- amorphous AlSiZrOx (Al:Si:Zr = 67:27:6): r2SCAN+rVV10 (remark: a learned potential made the glass) vibrational specific heat (harmonic, T = 500 K) 0.945 kJ/(kg K), vibrational specific heat (harmonic, T = 600 K) 0.998 kJ/(kg K)
- amorphous Si0.736B0.207C0.057:H (13 at.% H, density 2.414 g/cm³): r2SCAN+rVV10 (remark: a learned potential made the glass) vibrational specific heat (harmonic, T = 100 K) 0.297 kJ/(kg K), vibrational specific heat (harmonic, T = 150 K) 0.476 kJ/(kg K), vibrational specific heat (harmonic, T = 200 K) 0.620 kJ/(kg K), vibrational specific heat (harmonic, T = 250 K) 0.731 kJ/(kg K), vibrational specific heat (harmonic, T = 300 K) 0.815 kJ/(kg K), vibrational specific heat (harmonic, T = 400 K) 0.928 kJ/(kg K)
- amorphous AlTiHfOx (Al:Ti:Hf = 65:19:16): r2SCAN+rVV10 (remark: a learned potential made the glass) vibrational specific heat (harmonic, T = 500 K) 0.690 kJ/(kg K), vibrational specific heat (harmonic, T = 600 K) 0.723 kJ/(kg K)
- amorphous TaP (atomic ratio Ta:P = 80:20): r2SCAN meta-GGA (remark: a learned potential made the glass) vibrational specific heat (harmonic, T = 500 K) 0.161 kJ/(kg K), vibrational specific heat (harmonic, T = 600 K) 0.162 kJ/(kg K)
- amorphous B0.389C0.284N0.326:H (5 at.% H, density 2.925 g/cm³): r2SCAN+rVV10 (remark: a learned potential made the glass; the glass is under strong stress) vibrational specific heat (harmonic, T = 100 K) 0.0960 kJ/(kg K), vibrational specific heat (harmonic, T = 150 K) 0.243 kJ/(kg K), vibrational specific heat (harmonic, T = 200 K) 0.424 kJ/(kg K), vibrational specific heat (harmonic, T = 250 K) 0.612 kJ/(kg K), vibrational specific heat (harmonic, T = 300 K) 0.794 kJ/(kg K), vibrational specific heat (harmonic, T = 400 K) 1.11 kJ/(kg K)
- amorphous Zr67W33: r2SCAN meta-GGA (remark: a learned potential made the glass; some cells are partly ordered) vibrational specific heat (harmonic, T = 500 K) 0.202 kJ/(kg K), vibrational specific heat (harmonic, T = 600 K) 0.203 kJ/(kg K)
- amorphous TiNbLaOx (Ti:Nb:La = 50:32:18): r2SCAN+rVV10 (remark: a learned potential made the glass) vibrational specific heat (harmonic, T = 500 K) 0.605 kJ/(kg K), vibrational specific heat (harmonic, T = 600 K) 0.627 kJ/(kg K)
- amorphous HfSiLaTiOx (Hf:Si:La:Ti = 52:28:14:6): r2SCAN+rVV10 (remark: a learned potential made the glass) vibrational specific heat (harmonic, T = 500 K) 0.411 kJ/(kg K), vibrational specific heat (harmonic, T = 600 K) 0.428 kJ/(kg K)
- amorphous Zn-doped In2O3 (9 cation % Zn): r2SCAN+rVV10 (remark: a learned potential made the glass) vibrational specific heat (harmonic, T = 500 K) 0.419 kJ/(kg K), vibrational specific heat (harmonic, T = 600 K) 0.430 kJ/(kg K)
- amorphous Ga20Ge16S50Se14: r2SCAN+rVV10 (remark: a learned potential made the glass) vibrational specific heat (harmonic, T = 100 K) 0.257 kJ/(kg K), vibrational specific heat (harmonic, T = 150 K) 0.334 kJ/(kg K), vibrational specific heat (harmonic, T = 200 K) 0.381 kJ/(kg K), vibrational specific heat (harmonic, T = 250 K) 0.409 kJ/(kg K), vibrational specific heat (harmonic, T = 300 K) 0.426 kJ/(kg K), vibrational specific heat (harmonic, T = 400 K) 0.445 kJ/(kg K)
- amorphous C:H (49 at.% H, density 1.513 g/cm³): r2SCAN+rVV10 (remark: a learned potential made the glass) vibrational specific heat (harmonic, T = 100 K) 0.339 kJ/(kg K), vibrational specific heat (harmonic, T = 150 K) 0.547 kJ/(kg K), vibrational specific heat (harmonic, T = 200 K) 0.748 kJ/(kg K), vibrational specific heat (harmonic, T = 250 K) 0.949 kJ/(kg K), vibrational specific heat (harmonic, T = 300 K) 1.15 kJ/(kg K), vibrational specific heat (harmonic, T = 400 K) 1.54 kJ/(kg K)
- amorphous hafnium silicon oxide (Hf0.68Si0.32O2): r2SCAN+rVV10 (remark: a learned potential made the glass) vibrational specific heat (harmonic, T = 100 K) 0.133 kJ/(kg K), vibrational specific heat (harmonic, T = 150 K) 0.199 kJ/(kg K), vibrational specific heat (harmonic, T = 200 K) 0.251 kJ/(kg K), vibrational specific heat (harmonic, T = 250 K) 0.292 kJ/(kg K), vibrational specific heat (harmonic, T = 300 K) 0.324 kJ/(kg K), vibrational specific heat (harmonic, T = 400 K) 0.368 kJ/(kg K)
- amorphous Si65B35 oxide: r2SCAN+rVV10 (remark: a learned potential made the glass) vibrational specific heat (harmonic, T = 500 K) 1.03 kJ/(kg K), vibrational specific heat (harmonic, T = 600 K) 1.11 kJ/(kg K)
- amorphous Ge–As–Te–Se (41 at.% Ge, 20 at.% As, 31 at.% Te and 8 at.% Se): r2SCAN+rVV10 (remark: a learned potential made the glass) vibrational specific heat (harmonic, T = 500 K) 0.271 kJ/(kg K), vibrational specific heat (harmonic, T = 600 K) 0.272 kJ/(kg K)
- amorphous ZrLaNbYOx (Zr:La:Nb:Y = 36:26:23:15): r2SCAN+rVV10 (remark: a learned potential made the glass) vibrational specific heat (harmonic, T = 500 K) 0.488 kJ/(kg K), vibrational specific heat (harmonic, T = 600 K) 0.503 kJ/(kg K)
- amorphous As38In12Te50: r2SCAN+rVV10 (remark: a learned potential made the glass) vibrational specific heat (harmonic, T = 100 K) 0.183 kJ/(kg K), vibrational specific heat (harmonic, T = 150 K) 0.208 kJ/(kg K), vibrational specific heat (harmonic, T = 200 K) 0.219 kJ/(kg K), vibrational specific heat (harmonic, T = 250 K) 0.224 kJ/(kg K), vibrational specific heat (harmonic, T = 300 K) 0.228 kJ/(kg K), vibrational specific heat (harmonic, T = 400 K) 0.231 kJ/(kg K)
- amorphous Hf64Sc36 oxide: r2SCAN+rVV10 (remark: a learned potential made the glass) vibrational specific heat (harmonic, T = 100 K) 0.134 kJ/(kg K), vibrational specific heat (harmonic, T = 150 K) 0.205 kJ/(kg K), vibrational specific heat (harmonic, T = 200 K) 0.262 kJ/(kg K), vibrational specific heat (harmonic, T = 250 K) 0.303 kJ/(kg K), vibrational specific heat (harmonic, T = 300 K) 0.334 kJ/(kg K), vibrational specific heat (harmonic, T = 400 K) 0.372 kJ/(kg K)
- amorphous SiBOx (Si:B = 54:46): r2SCAN+rVV10 (remark: a learned potential made the glass) vibrational specific heat (harmonic, T = 500 K) 1.06 kJ/(kg K), vibrational specific heat (harmonic, T = 600 K) 1.14 kJ/(kg K)
- amorphous InMgGeOx (In:Mg:Ge = 66:29:5): r2SCAN+rVV10 (remark: a learned potential made the glass) vibrational specific heat (harmonic, T = 100 K) 0.179 kJ/(kg K), vibrational specific heat (harmonic, T = 150 K) 0.270 kJ/(kg K), vibrational specific heat (harmonic, T = 200 K) 0.340 kJ/(kg K), vibrational specific heat (harmonic, T = 250 K) 0.390 kJ/(kg K), vibrational specific heat (harmonic, T = 300 K) 0.426 kJ/(kg K), vibrational specific heat (harmonic, T = 400 K) 0.471 kJ/(kg K)
- amorphous Fe–Cr–B (80 at.% Fe, 5 at.% Cr and 15 at.% B): r2SCAN meta-GGA (remark: a learned potential made the glass) vibrational specific heat (harmonic, T = 100 K) 0.238 kJ/(kg K), vibrational specific heat (harmonic, T = 150 K) 0.335 kJ/(kg K), vibrational specific heat (harmonic, T = 200 K) 0.392 kJ/(kg K), vibrational specific heat (harmonic, T = 250 K) 0.426 kJ/(kg K), vibrational specific heat (harmonic, T = 300 K) 0.448 kJ/(kg K), vibrational specific heat (harmonic, T = 400 K) 0.473 kJ/(kg K)
- amorphous Co–Cr–Zr (61 at.% Co, 26 at.% Cr and 13 at.% Zr): r2SCAN meta-GGA (remark: a learned potential made the glass) vibrational specific heat (harmonic, T = 500 K) 0.396 kJ/(kg K), vibrational specific heat (harmonic, T = 600 K) 0.399 kJ/(kg K)
- amorphous SiC (atomic ratio Si:C = 59:41, density 2.348 g/cm³): r2SCAN+rVV10 (remark: a learned potential made the glass) vibrational specific heat (harmonic, T = 100 K) 0.208 kJ/(kg K), vibrational specific heat (harmonic, T = 150 K) 0.383 kJ/(kg K), vibrational specific heat (harmonic, T = 200 K) 0.536 kJ/(kg K), vibrational specific heat (harmonic, T = 250 K) 0.661 kJ/(kg K), vibrational specific heat (harmonic, T = 300 K) 0.758 kJ/(kg K), vibrational specific heat (harmonic, T = 400 K) 0.891 kJ/(kg K)
- amorphous Zr63Al22Cu15: r2SCAN meta-GGA (remark: a learned potential made the glass) vibrational specific heat (harmonic, T = 500 K) 0.334 kJ/(kg K), vibrational specific heat (harmonic, T = 600 K) 0.337 kJ/(kg K)
- amorphous Co–B–C (70 at.% Co, 23 at.% B and 7 at.% C): r2SCAN meta-GGA (remark: a learned potential made the glass) vibrational specific heat (harmonic, T = 100 K) 0.217 kJ/(kg K), vibrational specific heat (harmonic, T = 150 K) 0.319 kJ/(kg K), vibrational specific heat (harmonic, T = 200 K) 0.386 kJ/(kg K), vibrational specific heat (harmonic, T = 250 K) 0.431 kJ/(kg K), vibrational specific heat (harmonic, T = 300 K) 0.462 kJ/(kg K), vibrational specific heat (harmonic, T = 400 K) 0.499 kJ/(kg K)
- amorphous Co–Ta–Zr (91 at.% Co, 5 at.% Ta and 4 at.% Zr): r2SCAN meta-GGA (remark: a learned potential made the glass; some cells are partly ordered) vibrational specific heat (harmonic, T = 500 K) 0.366 kJ/(kg K), vibrational specific heat (harmonic, T = 600 K) 0.369 kJ/(kg K)
- amorphous SiMgSrOx (Si:Mg:Sr = 53:31:16): r2SCAN+rVV10 (remark: a learned potential made the glass) vibrational specific heat (harmonic, T = 500 K) 0.857 kJ/(kg K), vibrational specific heat (harmonic, T = 600 K) 0.903 kJ/(kg K)
- amorphous Ge10Te77Se13: r2SCAN+rVV10 (remark: a learned potential made the glass) vibrational specific heat (harmonic, T = 500 K) 0.213 kJ/(kg K), vibrational specific heat (harmonic, T = 600 K) 0.214 kJ/(kg K)
- amorphous Ge35Sb25S40: r2SCAN+rVV10 (remark: a learned potential made the glass) vibrational specific heat (harmonic, T = 500 K) 0.353 kJ/(kg K), vibrational specific heat (harmonic, T = 600 K) 0.356 kJ/(kg K)